DFT results

vanadium dioxyfluoride in Cc was studied in r2SCAN meta-GGA, where its density equals 3.49 g/cm³, its signed distance to the hull of all other phases (positive above) equals 54 meV/atom and its cohesive energy equals 5.40 eV/atom.
Mn<sub>3</sub>Al<sub>5</sub> in P4/mmm was studied in r2SCAN meta-GGA, where its RMS Fermi velocity v<sub>F</sub>,rms equals 4.64 10⁵ m/s, its plasma frequency along the a axis equals 4.00 eV, its plasma frequency along the b axis equals 4.00 eV and its ω<sub>p</sub> (E ∥ c) equals 2.50 eV.
Within r2SCAN meta-GGA, HfNbMo in Imma is found to have an ε′(633 nm) of 2.6 and an ε<sub>2</sub> at 633 nm of 36.
Au<sub>8</sub>Ga<sub>3</sub>Sn<sub>2</sub> in C2/m was studied in r2SCAN meta-GGA, where its heat of formation equals -0.08 eV/atom.
Sr<sub>2</sub>Si<sub>5</sub>N<sub>8</sub> in Pmn2<sub>1</sub> was studied in r2SCAN meta-GGA, where its hydrostatic bulk modulus equals 169 GPa.
ordered InAs<sub>0.5</sub>P<sub>0.5</sub> in I-42d was studied in r²SCAN+rVV10 and r²SCAN, where its average ion-clamped dielectric constant equals 11.02.
Ca<sub>2</sub>LaInN in P4/mmm was studied in r²SCAN+rVV10, where its net magnetization equals 0.057 T and its spin polarisation P(E<sub>F</sub>) equals -47 %.
Within r²SCAN+SOC, Mg<sub>2</sub>InVN<sub>4</sub> in Pmn2<sub>1</sub> is found to have a hole-band spin splitting of 0.00 meV and an energy separation of the spin-split conduction bands of 3 meV.
Within r2SCAN meta-GGA, Fe<sub>2</sub>In<sub>2</sub>Th<sub>4</sub>GeAsO<sub>10</sub> in P4mm is found to have a heat of formation of -2.75 eV/atom.
Positive charge carriers (holes) in Na<sub>3</sub>VO<sub>3</sub>S in R3c was studied in r²SCAN+SOC (remark: The holes are so heavy that they may hop rather than move in bands, which the calculation assumes), where its Seebeck coefficient S at T = 600 K and doping concentration 1e+18 cm⁻³ equals 827 μV/K, its Seebeck coefficient S at T = 600 K and doping concentration 1e+19 cm⁻³ equals 629 μV/K, its Seebeck coefficient S at T = 600 K and doping concentration 1e+20 cm⁻³ equals 430 μV/K and its Seebeck coefficient S at T = 600 K and doping concentration 1e+21 cm⁻³ equals 231 μV/K.
C12H8Br2CuN2O5 in P-1 was studied in r²SCAN+rVV10, where its number of electrons in occupied 2p states per C atom equals 2.6, its occupied C 2p band centre relative to the VBM equals -5.50 eV, its number of electrons in occupied 2p states per O atom equals 4.8, its occupied O 2p band centre relative to the VBM equals -3.56 eV, its number of electrons in occupied 4p states per Br atom equals 5.0 and its occupied Br 4p band centre relative to the VBM equals -2.74 eV.
orthorhombic perovskite yttrium indium oxide was studied in r2SCAN meta-GGA, where its heat of formation equals -2.82 eV/atom.